According to r2SCAN+U, the (10-3) surface of CuNi9O10 (space group P-1) (ending in CuNi9O10 over CuNi9O10) has a site-projected magnetic moment of the outermost Ni atoms of 1.64 μ_B and a site-projected magnetic moment of the outermost Cu atoms of 0.62 μ_B.

According to r2SCAN+U, the (11-1) facet of natalyite (NaVSi2O6) (top layer NaO, then Si) has a site-projected magnetic moment of the outermost V atoms of 1.49 μ_B.

At the r²SCAN level, a hexagonal Nd3FeGaSe7(10-10) slab (space group P63, no. 173) (top layer half a plane of Fe, then Se, Se, Se, Nd, Nd, Se, GaSe, Nd, Se, Se, Se, Se, Nd, GaSe, Se, Nd, Nd, Se, Se, Se, 2 Fe and Se) (remark: 4f moments left out) shows a site-projected magnetic moment of the outermost Fe atoms of 3.16 μ_B.

According to r²SCAN, a tetragonal Ni2MnGa(101) slab (space group I4/mmm, no. 139) (top layer half a plane of Mn, then Ni) has a site-projected magnetic moment of the outermost Mn atoms of 4.01 μ_B and a site-projected magnetic moment of the outermost Ni atoms of 0.41 μ_B.

At the r²SCAN level, a monoclinic gadolinium pyrogermanate(010) slab (space group C2/m, no. 12) (top layer Gd, then 2 O) shows a site-projected magnetic moment of the outermost Gd atoms of 6.79 μ_B.

According to r2SCAN+U+rVV10, the (010) surface of C4H20MnN4O18V6 (space group P-1) (ending in O over H and OH2) has a site-projected magnetic moment of the outermost Mn atoms of 4.13 μ_B.

At the r²SCAN level, an orthorhombic VRhAs(100) slab (space group Pnma, no. 62) (top layer V, then Rh) shows a site-projected magnetic moment of the outermost V atoms of 1.95 μ_B.

According to r2SCAN+U, a triclinic FeVMoO7(101) slab (space group P-1, no. 2) (top layer O (out of FeO2), then Mo, 2 O, O, FeO (out of FeO2) and 2 O) has a site-projected magnetic moment of the outermost Fe atoms of 3.91 μ_B.